{"formula": "Sr2CaZr2O7", "sg": "I4mm", "xc": "MACE-MPA-0+D3(BJ) (machine-learned potential)", "unit-cell volume (Z = 2) [Å³]": 357.2}
{"formula": "YTe2", "sg": "P4/nmm", "xc": "r²SCAN+rVV10", "volume of the conventional unit cell (6 atoms) [Å³]": 173.6, "volume per atom [Å³]": 28.94}
{"formula": "ordered Si0.5Ge0.5", "sg": "R-3m", "xc": "PET-OMat-S (machine-learned potential)", "unit cell volume (hexagonal axes) [Å³]": 263.5, "number of atoms in the cell": 12, "volume per atom [Å³]": 21.96}
{"formula": "Cs3ScS3", "sg": "C2/m", "xc": "r²SCAN+rVV10", "cell volume [Å³]": 1035, "number of atoms in the cell": 28}
{"formula": "LaSH", "sg": "P-6m2", "xc": "r2SCAN", "volume of the unit cell [Å³]": 55.02, "number of formula units Z": 1, "volume per atom [Å³]": 18.34}
{"formula": "CsCaBiBr6", "sg": "P-31c", "xc": "HSE06", "volume of the unit cell [Å³]": 792.0, "number of formula units Z": 2, "volume per atom [Å³]": 44.00}
{"formula": "beta-SnTe", "xc": "PBEsol", "cell volume (Z = 4) [Å³]": 247.0, "volume per atom [Å³]": 30.88}
{"formula": "Heusler Mn2VAl", "sg": "Fm-3m", "xc": "PBEsol", "volume of the unit cell [Å³]": 189.3, "number of formula units Z": 4, "volume per atom [Å³]": 11.83}
{"formula": "Sr2La2O5", "sg": "Cmcm", "xc": "PBEsol", "conventional cell volume (36 atoms) [Å³]": 614.5}
{"formula": "LiPt3B", "sg": "P-62m", "xc": "r2SCAN", "volume of the conventional unit cell (15 atoms) [Å³]": 206.5}
{"formula": "ScNbGe", "sg": "P4/nmm", "xc": "r2SCAN", "conventional cell volume [Å³]": 114.0, "number of formula units Z": 2}
{"formula": "K6IrF12", "sg": "R-3", "xc": "r2SCAN", "unit cell volume (hexagonal axes) [Å³]": 1190, "number of atoms in the cell": 57}
{"formula": "NaSnAs", "sg": "P6_3mc", "xc": "PET-OMAD-S (machine-learned potential)", "conventional cell volume [Å³]": 161.0, "number of atoms in the cell": 6}
{"formula": "Bi2O2BrI", "sg": "P4mm", "xc": "MACE-MPA-0+D3(BJ) (machine-learned potential)", "unit cell volume [Å³]": 132.0, "number of formula units Z": 1, "volume per atom [Å³]": 22.00}
{"formula": "MgTiRhPt", "sg": "P-42m", "xc": "r2SCAN", "unit cell volume [Å³]": 242.1, "number of formula units Z": 4}
{"formula": "L10 TiAl", "xc": "r²SCAN+D3", "unit cell volume [Å³]": 31.50, "number of atoms in the cell": 2, "volume per atom [Å³]": 15.75}